DFT results

crystal	space group	method	result
Ti8Pt	I4/mmm	r2SCAN	unit cell volume (Z = 2) 298.6 Å³
La₈Sn₃Bi₃ intermetallic	C2, No. 5	r²SCAN+rVV10	volume of the unit cell (Z = 2) 945.8 Å³; volume per atom 33.78 Å³